According to r²SCAN+rVV10, neutral V_Te in LaYSbTe [R3m] (28-atom host supercell, chemical potentials taken from the elemental phases) (remark: doubtful: it includes the strain energy of another functional's geometry) has a formation energy of 4.48 eV. At the LDA level, neutral V_Ca in Ca2AsI [R-3m] (28-atom host supercell, chemical potentials taken from the elemental phases) (remark: doubtful: it includes the strain energy of another functional's geometry) shows a formation energy of 4.85 eV.